Calculated properties

MgTiIn2 in P4/mmm, No. 123 by r2SCAN meta-GGA -> total spin moment 0.00 μB per formula unit
Hf9ReMn3As in P63/mmc, No. 194 by DFT (PBE) -> total spin moment 0.00 μB per formula unit